DFT results

Compound & Symmetry & Case & Method & Remark & Result \\
\hline
yttrium zinc phosphide (Y$_{6}$Zn$_{23}$P) & Fm$\bar{3}$m, #225 & neutral missing yttrium atom, Y-rich & r2SCAN & - & unrelaxed formation energy 3.72 eV \\
Zr$_{2}$AgAl$_{3}$ intermetallic & R$\bar{3}$m, #166 & - & r2SCAN & - & states at the Fermi level per eV per atom of its element (Zr 4d) 1.03; states at the Fermi level per eV per atom of its element (Ag 4d) 0.073; states at the Fermi level per eV per atom of its element (Al 3p) 0.18 \\
ScSi in contact with Si(111), with As segregation & - & - & r2SCAN & - & interface energy 0.78 J/m² \\
vanadium tantalum titanium carbide (VTa$_{4}$TiC$_{6}$) & P$\bar{3}$m1, #164 & - & LDA & doubtful: it includes the strain energy of another functional's geometry & formation energy -0.69 eV/atom \\